First-principles data

MnIrGe (P6̄2m) / DFT-r2SCAN / Mn magnetic moment 3.93 μB / Ir magnetic moment 0.18 μB
ZnZrNb₂O₈ (P2), Nb-on-Zr antisite / DFT-HSE06 / (0/+) thermodynamic transition level above the valence band edge 3.75 eV / (0/+) thermodynamic transition level below the conduction band edge 1.11 eV / (-/0) thermodynamic transition level above the valence band edge 4.26 eV / (-/0) thermodynamic transition level below the conduction band edge 0.59 eV
FrCsAt2 (P4/mmm), +1.6% biaxial strain in the (001) plane / DFT-PBEsol / lowest optical phonon frequency at Γ (imaginary shown as negative) 28.81 1/cm / mean high-frequency relative permittivity 3.902 / mean long-wavelength refractive index 1.975 / birefringence Δn (ne − no) 0.001
Mg₂PdPt (I4/mmm) / DFT-r2SCAN / minimum Mg–Pd interatomic distance 2.73 Å / minimum Mg–Pt interatomic distance 2.73 Å
MgCdTe2 (P3m1), Li on Mg's site / DD-RSH-CAM (remark: further charges may be stable) / (-/+) thermodynamic transition level above the valence band edge 0.25 eV / (-/+) thermodynamic transition level below the conduction band edge 2.54 eV
Ag2CuF4 (Cmmm) / DFT-r2SCAN / V/N 16 Å3/atom
Sr₄TiV₃O₁₂ (Im3̄m), double counting: following, bands: r2scan, kelvin: 600 / r²SCAN+DMFT at 600 K, paramagnetic / Eg (DMFT, paramagnetic) 0.0 eV / largest long-lived local moment of the paramagnet along a single axis from dynamical mean-field theory 0.52 μB / largest single-axis instantaneous local moment from dynamical mean-field theory 1.55 μB
BaPtTeS6 (P-31m) / DFT-r2SCAN / D(E) averaged from about 0.4 eV below to about 0.4 eV above EF 0.626 states/eV per atom / energy relative to the P312 ordering 98.33 meV/atom
Sr2Cu2S3 (C2/m) / DFT-r2SCAN / convex hull distance ΔE_hull 101 meV/atom / cohesive energy per atom 4.29 eV atom⁻¹ / volumetric mass density 4.60 g/cm^3
Ca2CdN2 (I4/mmm) / DFT-r2SCAN / modulus of elasticity in shear 47 GPa / Young's modulus (Y) 118 GPa
Ba₃Cu₂Ga₄ (P6̄m2) / DFT-r2SCAN / Drude plasma frequency 3.18 eV / rms electron group velocity at EF 4.42 ×10⁵ m/s / electrical resistivity times electron MFP 25.0 ×10⁻¹⁶ Ω m² / lowest Drude plasma frequency 1.53 eV / largest principal plasma frequency 3.74 eV / product of bulk resistivity and mean free path (ρ0λ) along the optimal axis 18.7 ×10⁻¹⁶ Ω m²
Cs₃HgBr₅ (Pnma), (001) surface plane, outermost layer Br, subsurface Br and 2 Cs / r²SCAN+rVV10 / surface energy γ 0.2 J/m^2
InGaIrO₆ (P3̄1c) / DFT-r2SCAN / mean on-site interatomic force constant (IFC) for In 192 N/m / mean on-site interatomic force constant (IFC) for Ga 257 N/m / mean on-site interatomic force constant (IFC) for Ir 767 N/m / mean on-site interatomic force constant (IFC) for O 233 N/m
Mg₃Rh₃CuGa₂ (P6̄2m) / DFT-r2SCAN / R at λ = 450 nm 50 % / R at λ = 550 nm 52 % / R at λ = 633 nm 56 % / R at λ = 650 nm 57 %
PbSi₄O₉ (C2) / DSH / computed electronic band gap 6.5 eV
RbReO₄ (I4₁/a), (101) surface plane, outermost layer O, subsurface O, Re and O, from the bulk band edges / DFT-r2SCAN / surface EA 4.3 eV
Sc₅Ag₃ (P6₃/mcm) / DFT-r2SCAN / wavelength of the dip in R(λ) 490 nm / reflectivity at the bottom of the spectral dip 42 %
Sc₆AsS₄ (Cmcm), (100) surface plane, outermost layer Sc₆AsS₄, subsurface Sc₆AsS₄ / DFT-r2SCAN / direction-averaged surface stress (tensile positive) 0.9 N/m
SrCaAu2P2 (Imm2) / DFT-PBEsol / bulk modulus K 74 GPa
ordered V₂W₀.₅Mo₂.₅ (P4/mmm) / DFT-r2SCAN / CIELAB lightness 81 / CIELAB red-green coordinate a* -1 / CIE b* 2 / CIELAB chroma C* 2
CaYPt₄ (F4̄3m) / DFT-r2SCAN / CIELAB lightness 79 / CIELAB red-green coordinate a* -2 / CIE b* -2 / CIELAB chroma C* 3
Ca3MgZn4 (P4/mmm) / DFT-r2SCAN / interband imaginary permittivity ε″ at 0.5 eV 88 / interband imaginary permittivity ε″ at 0.75 eV 30 / interband imaginary permittivity ε″ at 1 eV 14 / interband imaginary permittivity ε″ at 1.25 eV 9.2 / interband imaginary permittivity ε″ at 1.5 eV 7.3 / interband imaginary permittivity ε″ at 2 eV 9.7
cubic RuO₄, substitutional W on the Ru site / the study of a defect (r²SCAN+rVV10, against HSE06's band edges) / defect formation energy at mid-gap under the most favorable growth conditions 2.49 eV
zinc-blende BeS (F-43m) / r²SCAN+D4 / formation energy per atom -1.3 eV atom⁻¹; vs experiment: formation enthalpy = -238 kJ/mol (298 K)